DFT results

Formula	Space group	Theory	Result
ScBO3	C2/c	r2SCAN	conventional cell volume (60 atoms) 568.8 Å³
MoCoRhCu intermetallic	I-4m2, tetragonal	PBEsol	volume of the unit cell (8 atoms) 99.98 Å³; volume per atom 12.50 Å³
Sc12In3Al intermetallic	P4/mmm, tetragonal	r2SCAN	unit cell volume 365.6 Å³; number of formula units Z 1
CsAlTe2	I-42d	r2SCAN+rVV10	volume of the conventional unit cell 620.3 Å³; number of formula units Z 4
potassium rubidium silver oxide KRbAg2O4	Amm2, orthorhombic	r2SCAN	conventional cell volume 319.7 Å³; number of formula units Z 2
B2 RuTi	-	PET-OMat (a learned potential that was trained on PBE), at its own relaxed structure and not DFT's	conventional cell volume 29.24 Å³; number of atoms in the cell 2
GaCl3	C2/m	SCAN	unit cell volume 480.5 Å³; number of formula units Z 4
iron nickel telluride FeNiTe2	P-3m1, trigonal	PBEsol	unit cell volume (Z = 1) 68.54 Å³; volume per atom 17.13 Å³
NbCoRu2 intermetallic	Amm2, orthorhombic	r2SCAN	cell volume V 222.6 Å³; number of formula units Z 4
selenium tetrachloride (SeCl4)	I-43m, cubic	r2SCAN+D4	conventional cell volume (Z = 8) 1100 Å³
thallium nickel palladium fluoride Tl2NiPdF6	P4/mmm, tetragonal	r2SCAN+U	volume of the conventional unit cell 296.4 Å³; number of atoms in the cell 20
A15 BiNb3	-	r2SCAN	unit-cell volume 153.3 Å³; number of formula units Z 2
Ta4W2Mo3	P-3m1	SevenNet-l3i5 (machine-learned potential)	unit cell volume (9 atoms) 151.1 Å³
C3Si2Ti	P3m1, trigonal	r2SCAN+rVV10	conventional cell volume (Z = 1) 63.73 Å³; volume per atom 10.62 Å³
Sn4AsBr5	C2/m	PET-OMat-S (machine-learned potential)	volume of the unit cell 715.4 Å³; number of formula units Z 2
Hg6S5Te	R3, rhombohedral	PET-OMat-S (machine-learned potential)	unit-cell volume (hexagonal axes, 36 atoms) 1027 Å³
RuNi2Cd intermetallic	Fm-3m, cubic	PET-OMat-S (machine-learned potential)	cell volume 221.6 Å³; number of atoms in the cell 16
C4HfOZr7	R3m, rhombohedral	MACE-MPA-0 (machine-learned potential)	volume of the conventional unit cell (hexagonal axes) 612.1 Å³; number of atoms in the cell 39
dinickel germanide (Ni2Ge)	P63/mmc, hexagonal	PET-MAD-S 1.6 (machine-learned potential)	cell volume 68.87 Å³; number of atoms in the cell 6; volume per atom 11.48 Å³
L10 MnPd	P4/mmm, tetragonal	HSE06	volume of the conventional unit cell 30.97 Å³; number of atoms in the cell 2
Ca(SCN)2	C2/c	r2SCAN+rVV10	cell volume (28 atoms) 471.5 Å³
Mo3S9SeW2	Cm, monoclinic	rVV10	volume of the unit cell 564.1 Å³; number of formula units Z 2; volume per atom 18.80 Å³
Ta3Sb	Pm-3n	PET-MAD-S 1.6 (machine-learned potential)	volume of the unit cell 146.2 Å³; number of formula units Z 2
CN3V2W2	Pm, monoclinic	r2SCAN	unit cell volume 76.51 Å³; number of formula units Z 1
NaLaSn	P63/mmc	r2SCANh	unit cell volume 183.2 Å³; number of atoms in the cell 6
cesium palladium lead hydride Cs4PdPb2H8	P-3m1, trigonal	r2SCAN	cell volume 396.1 Å³; number of formula units Z 1; volume per atom 26.41 Å³
lithium hydride (LiH)	Fm-3m, cubic	PET-OMAD-S (machine-learned potential)	cell volume (8 atoms) 62.40 Å³; volume per atom 7.800 Å³
Mn2NiGe	P4/mmm	PBEsol	cell volume (4 atoms) 46.79 Å³; volume per atom 11.70 Å³
lithium zinc germanide Li2ZnGe	F-43m, cubic	BLYP	unit cell volume 246.2 Å³; number of atoms in the cell 16
SeTeW	R3m, rhombohedral	PBE+D3(BJ)	unit cell volume (hexagonal axes, 9 atoms) 197.7 Å³; volume per atom 21.97 Å³
Ti2GaN	R3m	PBEsol	cell volume V (hexagonal axes) 152.1 Å³; number of atoms in the cell 12
Cl2Mn2PtS3	P-3m1, trigonal	r2SCAN+rVV10	volume of the conventional unit cell (8 atoms) 159.1 Å³